Calculated properties

F5KO4W2 (I-42m, #121) was studied in HSE06+D3, where its total spin moment equals 0.00 μB per formula unit.